crystal; theory; unit cell volume (Z = 4) [Å³]; volume per atom [Å³]
rock-salt lead monosulfide; PBE; 216.1; 27.01